Crystal & Symmetry & Functional & Result \\
\hline
BAlAsSb & Pmm2 & MACE-MPA-0 (machine-learned potential) & unit-cell volume (Z = 1) 81.63 Å³ \\
MgB$_8$O$_6$ & P$\bar{3}$, no. 147 & DFT (r2SCAN) & unit-cell volume 149.2 Å³; number of formula units Z 1; volume per atom 9.950 Å³ \\
Mg$_2$Sc$_6$O & Fm$\bar{3}$m, no. 225 & MS-B86bl & unit-cell volume 775.1 Å³; number of atoms in the cell 36 \\
Sr$_6$SnPbO$_2$ & Fm$\bar{3}$m, no. 225 & WC & unit-cell volume (40 atoms) 1070 Å³ \\